{"formula": "NaCl-type InAs", "xc": "DFT-LDA", "unit cell volume [Å³]": 180.0, "number of atoms in the cell": 8}
{"formula": "Sc3Pt4In", "sg": "R-3m", "xc": "PET-OMat-S (machine-learned potential)", "unit cell volume (hexagonal axes, 24 atoms) [Å³]": 433.4, "volume per atom [Å³]": 18.06}
{"formula": "AgAsP2S6", "sg": "#7", "xc": "r2SCAN meta-GGA", "unit cell volume [Å³]": 475.4, "number of atoms in the cell": 20}
{"formula": "lutetium silicide (LuSi)", "sg": "#63", "xc": "OFR2", "unit cell volume (8 atoms) [Å³]": 156.6}
{"formula": "strontium copper silicide (Sr3Cu3Si)", "sg": "#12", "xc": "r2SCAN meta-GGA", "unit cell volume [Å³]": 715.7, "number of atoms in the cell": 28}
{"formula": "Ti-Ni-Al compound Ti2NiAl5", "sg": "#3", "xc": "DFT (PBE)", "unit cell volume (Z = 1) [Å³]": 123.8, "volume per atom [Å³]": 15.48}
{"formula": "rhodium arsenide (Rh4As3)", "sg": "#62", "xc": "r2SCAN meta-GGA", "unit cell volume (28 atoms) [Å³]": 433.7}
{"formula": "strontium tantalum oxide (SrTa2O6)", "sg": "#162", "xc": "r2SCAN meta-GGA", "unit cell volume [Å³]": 129.8, "number of atoms in the cell": 9}
{"formula": "iron palladium selenide (FePdSe4)", "sg": "#2", "xc": "PET-OMat-S (machine-learned potential)", "unit cell volume [Å³]": 437.5, "number of atoms in the cell": 24}
{"formula": "W5Mo2C7", "sg": "Cm", "xc": "PET-OMAD-S (machine-learned potential)", "unit cell volume [Å³]": 287.8, "number of atoms in the cell": 28}
{"formula": "TaSi3C4", "sg": "#156", "xc": "r2SCAN meta-GGA", "unit cell volume (8 atoms) [Å³]": 90.78}
{"formula": "3R graphite (C)", "xc": "DFT-LDA", "unit cell volume (hexagonal axes) [Å³]": 51.57, "number of atoms in the cell": 6, "volume per atom [Å³]": 8.596}
{"formula": "MoMnLiO4F", "sg": "#9", "xc": "r2SCAN meta-GGA", "unit cell volume [Å³]": 848.6, "number of formula units Z": 8}
{"formula": "strontium titanium oxide (SrTiO3)", "sg": "#99", "xc": "DFT-LDA", "unit cell volume (5 atoms) [Å³]": 57.61}
{"formula": "cesium lithium gallium oxide (Cs2Li3GaO4)", "sg": "#72", "xc": "r2SCAN meta-GGA", "unit cell volume [Å³]": 594.4, "number of formula units Z": 4, "volume per atom [Å³]": 14.86}
{"formula": "Ag-In-Sn compound Ag4In7Sn", "sg": "#215", "xc": "PW91", "unit cell volume [Å³]": 304.4, "number of formula units Z": 1}
{"formula": "zinc aluminum selenide (ZnAl2Se4)", "sg": "#82", "xc": "SevenNet-0 (machine-learned potential)", "unit cell volume (Z = 2) [Å³]": 349.7}
{"formula": "molybdenum oxide (Mo2O5)", "sg": "#65", "xc": "r2SCAN+U", "unit cell volume (14 atoms) [Å³]": 185.4}
{"formula": "Sr-Mg-Au-Al compound SrMgAu2Al2", "sg": "#164", "xc": "optPBE-vdW", "unit cell volume (6 atoms) [Å³]": 132.8, "volume per atom [Å³]": 22.13}
{"formula": "silver tin selenide (Ag2SnSe3)", "sg": "#9", "xc": "r2SCAN+rVV10", "unit cell volume [Å³]": 2559, "number of atoms in the cell": 96}
{"formula": "TiPtCu2", "sg": "Cmcm", "xc": "SOGGA11", "unit cell volume (Z = 4) [Å³]": 229.2}
{"formula": "Mg2Cd4S4TeSe", "sg": "Cm", "xc": "DFT (PBEsol)", "unit cell volume [Å³]": 626.5, "number of formula units Z": 2}
{"formula": "Ga2Au2Te3Se", "sg": "#5", "xc": "DFT (PBEsol)", "unit cell volume (16 atoms) [Å³]": 449.8, "volume per atom [Å³]": 28.12}
{"formula": "silver palladium fluoride (Ag2PdF6)", "sg": "#164", "xc": "r2SCAN meta-GGA", "unit cell volume [Å³]": 112.8, "number of atoms in the cell": 9}
{"formula": "Cs2AgSbCl6 double perovskite", "sg": "Fm-3m", "xc": "vdW-DF3-opt2", "unit cell volume (Z = 4) [Å³]": 1199}
{"formula": "hafnium iron boride (HfFe2B2)", "sg": "#139", "xc": "mBEEF", "unit cell volume (Z = 2) [Å³]": 102.0}
{"formula": "Sc-Nb-Ga compound ScNbGa", "sg": "#129", "xc": "r2SCAN meta-GGA", "unit cell volume [Å³]": 116.3, "number of atoms in the cell": 6}
{"formula": "CaBe2As2", "sg": "P-3m1", "xc": "DFT-LDA", "unit cell volume (5 atoms) [Å³]": 83.98, "volume per atom [Å³]": 16.80}
{"formula": "In2AlNAs2", "sg": "P3m1", "xc": "r2SCAN meta-GGA", "unit cell volume [Å³]": 132.0, "number of atoms in the cell": 6}
{"formula": "Zr-Ag-In compound Zr4AgIn3", "sg": "#139", "xc": "r2SCAN meta-GGA", "unit cell volume [Å³]": 342.4, "number of formula units Z": 2}
{"formula": "BaSrBiBr", "sg": "R-3m", "xc": "HSE06 hybrid DFT", "unit cell volume (hexagonal axes) [Å³]": 1019, "number of formula units Z": 6}
{"formula": "β-WP2", "xc": "r2SCAN meta-GGA", "unit cell volume (Z = 4) [Å³]": 177.5}